formula & symmetry & theory & NN Li–Br separation [Å] & NN Ag–Br separation [Å] & NN Pb–Br separation [Å] \\
\hline
rhombohedral LiAgPb2Br6 & R3 & r²SCAN+rVV10 & 2.68 & 2.80 & 3.01 \\